Computed values

At the r²SCAN level, orthorhombic Fe8Ge2B3 [Pmmn] shows a nearest neighbours (B–B) of 1.78 Å, a nearest neighbours (Fe–B) of 2.09 Å and a nearest neighbours (Fe–Ge) of 2.45 Å.
According to r²SCAN, tetragonal SrNiAsH [P4/nmm] has a nearest neighbours (Ni–As) of 2.34 Å and a nearest neighbours (Sr–H) of 2.46 Å.
According to r²SCAN, monoclinic SrZn2Sn2 [C2/m] has a nearest neighbours (Zn–Zn) of 2.61 Å, a nearest neighbours (Zn–Sn) of 2.71 Å and a nearest neighbours (Sr–Sn) of 3.41 Å.
According to r²SCAN, cubic Fe8RuS8 [Fm-3m] has a nearest neighbours (Fe–S) of 2.26 Å and a nearest neighbours (Ru–S) of 2.43 Å.
At the r²SCAN level, hexagonal Sc2Cu3Al [P63/mmc] shows a nearest neighbours (Cu–Al) of 2.52 Å, a nearest neighbours (Cu–Cu) of 2.52 Å and a nearest neighbours (Sc–Cu) of 2.86 Å.
According to r2SCAN+U, CaCoSi2O6 pyroxene has a nearest neighbours (Si–O) of 1.59 Å, a nearest neighbours (Co–O) of 2.07 Å and a nearest neighbours (Ca–O) of 2.33 Å.
At the r2SCAN+rVV10 level, 1T-rhodium ditelluride [P-3m1] shows a nearest neighbours (Rh–Te) of 2.65 Å.
At the r²SCAN level, tetragonal Gd2VO4(AsO4) [I-4m2] shows a nearest neighbours (As–O) of 1.69 Å, a nearest neighbours (V–O) of 1.71 Å and a nearest neighbours (Gd–O) of 2.34 Å.
At the r²SCAN level, Sc2Hf3Si4 [P21/c] shows a nearest neighbours (Si–Si) of 2.47 Å, a nearest neighbours (Hf–Si) of 2.64 Å and a nearest neighbours (Sc–Si) of 2.77 Å.
According to r²SCAN, hexagonal Ti2Si [P63/mmc] has a nearest neighbours (Ti–Si) of 2.55 Å and a nearest neighbours (Ti–Ti) of 2.65 Å.
According to r2SCAN+rVV10, monoclinic CsRbAgCl3 [P21/m] has a nearest neighbours (Ag–Cl) of 2.52 Å, a nearest neighbours (Rb–Cl) of 3.18 Å and a nearest neighbours (Cs–Cl) of 3.36 Å.
According to r2SCAN+U, CuRh2O4 [Fd-3m] has a nearest neighbours (Cu–O) of 2.03 Å and a nearest neighbours (Rh–O) of 2.03 Å.